{"compound": "intermetallic LiSrBi(100)", "space_group": "Pnma", "system": "4.0 Å film", "method": "HSE06", "remark": "doubtful: the cells may differ in a second way, such as a distortion that only some of them made, so their differences needn't come from the stated change", "surface energy per unit area [J/m2]": 0.5}
{"compound": "calcium lead magnesium telluride CaPbMgTe3", "space_group": "P3m1", "system": "(01-13)-oriented surface", "method": "r2SCAN", "surface energy per unit area [J/m2]": 0.3}
{"compound": "Nb3S4", "space_group": "P63/m", "system": "(11-20) surface", "method": "r²SCAN+rVV10", "surface energy per unit area [J/m2]": 1.1}
{"compound": "Ga2InN2As(010)", "space_group": "Imm2", "system": "7.3 Å film", "method": "MACE-MPA-0 (machine-learned potential)", "surface energy per unit area [J/m2]": 0.5}